Simulation summary

crystal & space group & system & functional & remark & result \\
\hline
ordered Mg0.625Zn0.375 & I4/mmm, #139 & - & DFT (r2SCAN) & - & imaginary part of the interband dielectric function at 3 eV 4.5; imaginary part of the interband dielectric function at 5 eV 1.0 \\
PtS8SnTi2 & P3m1, #156 & (0001) biaxial strain, ε = -2.4% & r2SCAN+rVV10 & - & (0001) out-of-plane strain 1.970 % \\
CoIn3Pd12 & P4/mmm, #123 & - & DFT (r2SCAN) & - & In 5p orbital occupancy per atom 1.9; occupied In 5p band center relative to the Fermi level -3.64 eV \\
V4TaIr5 & P4/mmm & - & DFT (PBEsol) & - & average volume per atom 13.9 Å³ per atom \\
Al2Se3 & Cc, #9 & - & DFT (r2SCAN) & signs depend on the cell's orientation & linear electrooptic coefficient r33 (electronic only) 1.19 pm/V; linear electrooptic coefficient r13 (electronic only) -0.77 pm/V; linear electrooptic coefficient r51 (electronic only) -0.75 pm/V; linear electrooptic coefficient r42 (electronic only) -0.52 pm/V; linear electrooptic coefficient r23 (electronic only) -0.53 pm/V; linear electrooptic coefficient r53 (electronic only) 0.21 pm/V \\
CuIrZr & Cmcm, #63 & at p = 5 GPa & DFT (r2SCAN) & - & largest Zr–ligand distance in the first coordination shell 3.348 Å; volumetric change -2.516 % \\
VNICl3 & P-1 & sheet, 1 layer & r2SCAN+rVV10 & - & surface electron affinity (EA) 5.43 eV \\
Br2I2PbTl2 & I4/mmm, #139 & - & r2SCAN+rVV10 & - & E above hull 103 meV/atom; cohesive energy per atom 2.73 eV/atom; mass per unit volume 5.89 g cm⁻³; SOC-corrected formation energy -0.685 eV/atom \\
FeTiSbO6 & P-31c & - & r2SCAN+U & - & E above hull 109 meV/atom; mass per unit volume 5.47 g cm⁻³; SOC-corrected formation energy -2.116 eV/atom \\
C8H12Cl3N5Os & C2/c, #15 & - & r2SCAN+rVV10 & - & computed Eg (direct) 2.20 eV; bandgap calculated with spin–orbit coupling (SOC) 2.12 eV \\
CuLa2PtZn4 & Amm2, #38 & - & DFT (r2SCAN) & - & reflectance at a wavelength of 450 nm 56 %; reflectance at a wavelength of 550 nm 59 %; reflectance at a wavelength of 633 nm 58 %; reflectance at a wavelength of 650 nm 58 % \\
Sr3AuIn & C2/m & - & DFT (r2SCAN) & - & E above hull 73 meV/atom; cohesive energy per atom 2.77 eV/atom; mass per unit volume 5.19 g cm⁻³; SOC-corrected formation energy -0.531 eV/atom \\